First-principles data

Within r²SCAN, RbInSe2O8 (R-3) is found to have a r.m.s. amplitude of thermal vibration of O along the c-axis at T = 298 K of 0.154 Å and a root mean square atomic displacement (O, ⊥ c, 298 K) of 0.126 Å. Sn7TiO16 (Immm) (temp. 600 K) was studied in r²SCAN, where its κ_ph equals 11 W/(m·K), its isotope-pure lattice thermal conductivity (LTC) equals 11 W/(m·K), its κ_ph with boundary scattering for 100 nm grains equals 7.5 W/(m·K), its phonon thermal diffusivity equals 3.4 mm²/s, its volumetric heat capacity at constant volume equals 3.20 MJ/(m³ K) and its anharmonic phonon linewidth as a percentage of phonon frequency (weighted by heat capacity) equals 2.4. InSc3O (Cm) was studied in r²SCAN, where its Sc–O nearest-neighbor distance equals 1.99 Å and its Sc–In nearest-neighbor distance equals 3.13 Å. the V3C (21-31) surface (P6_322) was studied in r²SCAN, where its surface energy σ equals 3.0 J/m2.